First-principles data

B2LaRh3 in No. 191 was studied in anisotropic Eliashberg theory in PBEsol, where its superconducting transition temperature from anisotropic Eliashberg theory equals 5.9 K. Experiment gives it a superconducting temperature of 2.82 K (CaCu5 type).